Zr2PdAl6 (P-3m1)
functional: r²SCAN
450 nm reflectance: 53 %
550 nm reflectance: 54 %
633 nm reflectance: 56 %
650 nm reflectance: 57 %

tetragonal Au₂LaBa (P4/mmm)
functional: r²SCAN
450 nm reflectance: 25 %
550 nm reflectance: 58 %
633 nm reflectance: 57 %
650 nm reflectance: 56 %

Mg2Cu7Al12 (P-6)
functional: r²SCAN
450 nm reflectance: 74 %
550 nm reflectance: 71 %
633 nm reflectance: 73 %
650 nm reflectance: 73 %

hexagonal Zn₃Mg₃Sr (P6₃/m)
functional: r²SCAN
450 nm reflectance: 74 %
550 nm reflectance: 75 %
633 nm reflectance: 76 %
650 nm reflectance: 75 %

Heusler InTiCu₂
functional: r²SCAN
450 nm reflectance: 37 %
550 nm reflectance: 35 %
633 nm reflectance: 41 %
650 nm reflectance: 42 %

Li15Si4 (I-43d)
functional: r²SCAN
450 nm reflectance: 39 %
550 nm reflectance: 43 %
633 nm reflectance: 40 %
650 nm reflectance: 40 %

Li4Au2CdAl (P-4m2)
functional: r²SCAN
450 nm reflectance: 72 %
550 nm reflectance: 85 %
633 nm reflectance: 88 %
650 nm reflectance: 88 %

tetragonal ZnRh₃Y₄ (P4/mmm)
functional: r²SCAN
450 nm reflectance: 39 %
550 nm reflectance: 39 %
633 nm reflectance: 47 %
650 nm reflectance: 50 %